r2SCAN meta-GGA run on Ca₂MgAu₂ in No. 127 finished: total DOS at the Fermi energy calculated with SOC = 0.55 per eV per atom
r2SCAN meta-GGA run on Ba3Ca4Au4 in Immm finished: total DOS at the Fermi energy calculated with SOC = 0.79 per eV per atom
r2SCAN meta-GGA run on Pt₂PdIn in No. 119 finished: total DOS at the Fermi energy calculated with SOC = 0.58 per eV per atom
r2SCAN meta-GGA run on Ca2Rh5Ga2Sn in P4/mbm finished: total DOS at the Fermi energy calculated with SOC = 0.30 per eV per atom
r2SCAN meta-GGA run on Sc₂Pt₄InGe in No. 38 finished: total DOS at the Fermi energy calculated with SOC = 0.30 per eV per atom
r2SCAN meta-GGA run on Fe₁₄IrGe in No. 65 finished: total DOS at the Fermi energy calculated with SOC = 0.55 per eV per atom
r2SCAN meta-GGA run on TaCo2Pd in P4/mmm finished: total DOS at the Fermi energy calculated with SOC = 0.25 per eV per atom
r²SCAN+rVV10 run on CsKUSe₄ in No. 63 finished: total DOS at the Fermi energy calculated with SOC = 0.07 per eV per atom
r²SCAN+rVV10 run on Rh₃Bi₁₄ in No. 70 finished: total DOS at the Fermi energy calculated with SOC = 0.44 per eV per atom
r2SCAN meta-GGA run on Mg2In12Sn5 in C2/m finished: total DOS at the Fermi energy calculated with SOC = 0.44 per eV per atom
r2SCAN meta-GGA run on Ag3Au4 in I4/mmm finished: total DOS at the Fermi energy calculated with SOC = 0.27 per eV per atom
r2SCAN meta-GGA run on RhPt₄In in No. 12 finished: total DOS at the Fermi energy calculated with SOC = 1.05 per eV per atom
r2SCAN meta-GGA run on FeRh₈Pt₂ in No. 12 finished: total DOS at the Fermi energy calculated with SOC = 1.16 per eV per atom, cohesive energy Ec including the spin-orbit interaction = 5.24 eV atom⁻¹
r2SCAN meta-GGA run on Ag2Au5Zn4 in P-1 finished: total DOS at the Fermi energy calculated with SOC = 0.26 per eV per atom
r²SCAN+rVV10 run on Hg₂H₂F₇ in No. 2 finished: total DOS at the Fermi energy calculated with SOC = 0.10 per eV per atom
r2SCAN meta-GGA run on Ba₄SrAu₄ in No. 12 finished: total DOS at the Fermi energy calculated with SOC = 0.69 per eV per atom
r2SCAN meta-GGA run on Hf3ZrC2S2 in P3m1 finished: total DOS at the Fermi energy calculated with SOC = 0.15 per eV per atom, cohesive energy Ec including the spin-orbit interaction = 7.10 eV atom⁻¹
r2SCAN meta-GGA run on Sr₂Au₄In₃Bi in No. 115 finished: total DOS at the Fermi energy calculated with SOC = 0.44 per eV per atom
r2SCAN meta-GGA run on Sc₈Ge₃Te₄S in No. 166 finished: total DOS at the Fermi energy calculated with SOC = 0.33 per eV per atom
r2SCAN meta-GGA run on Sc₂Ir₃Al₉ in No. 63 finished: total DOS at the Fermi energy calculated with SOC = 0.32 per eV per atom, cohesive energy Ec including the spin-orbit interaction = 5.14 eV atom⁻¹
r2SCAN meta-GGA run on LaNiSb₂ in No. 129 finished: total DOS at the Fermi energy calculated with SOC = 0.67 per eV per atom
r2SCAN meta-GGA run on Sr2LaNp3N8 in Cm finished: total DOS at the Fermi energy calculated with SOC = 0.10 per eV per atom
r2SCAN meta-GGA run on Pd₈AuSe₂ in No. 8 finished: total DOS at the Fermi energy calculated with SOC = 0.61 per eV per atom
r2SCAN meta-GGA run on CrTh₂N₃ in No. 71 finished: total DOS at the Fermi energy calculated with SOC = 0.12 per eV per atom